Au1 Ga1 Se2 (P3m1) / PW91 / conventional cell volume (4 atoms): 107.1 Å³
rock-salt cesium hydride (Fm-3m) / LDA / conventional cell volume: 225.2 Å³ / number of atoms in the cell: 8
Ge1 Mg1 O6 Sn1 Zn1 (R3) / MACE-MPA-0 (machine-learned potential) / conventional cell volume (hexagonal axes): 329.1 Å³ / number of formula units Z: 3
Cu2 In1 O4 Sc1 (P-3m1) / WC / conventional cell volume: 105.8 Å³ / number of formula units Z: 1 / volume per atom: 13.22 Å³